DFT results

- delafossite LaCuO2 (space group R-3m): r2SCAN+rVV10 highest Γ phonon frequency (with NAC) 707 cm⁻¹